DFT results

With optPBE-vdW, we obtain for Al2SiO5 in Pnnm (+1.8% shear strain between [100] and [001]) a hole mass (harmonic mean over directions) of 3.255 m_e. With r2SCAN+D4, we obtain for PF3 in Ama2 (+0.75% biaxial strain in the (100) plane) (remark: doubtful) a hole mass (harmonic mean over directions) of 5.277 m_e.